## YRh6In5 (Cmmm)
DFT (r2SCAN) results
energy above the convex hull: 3 meV atom⁻¹
cohesive energy: 4.69 eV per atom
total DOS at the Fermi energy: 0.34 per eV per atom
γ_bare: 9.7 mJ/(mol K²)
crystal density: 10.46 g/cm3

## vanadium tungsten germanide (VWGe4) (P4/mmm, No. 123), (110)-oriented surface, 4.6 Å thick film
PBEsol+DMFT results
Sommerfeld coefficient γ: 22.764 mJ/(mol K²)

## Ce4SbTe3 (I4/mmm, No. 139)
r²SCAN+rVV10 results
energy above the convex hull: 0.0 meV atom⁻¹
cohesive energy: 5.09 eV per atom
total DOS at the Fermi energy: 0.90 per eV per atom
γ_bare: 17.04 mJ/(mol K²)
crystal density: 6.68 g/cm3

## manganese iodine boracite (Mn3B7O13I) (F-43c, No. 219)
r²SCAN+U results
constant-volume heat capacity at 50 K: 46 J/(mol K)
constant-volume heat capacity at 100 K: 115 J/(mol K)
constant-volume heat capacity at 200 K: 238 J/(mol K)
constant-volume heat capacity at 298 K: 334 J/(mol K)
constant-volume heat capacity at 600 K: 490 J/(mol K)
constant-volume heat capacity at 1000 K: 554 J/(mol K)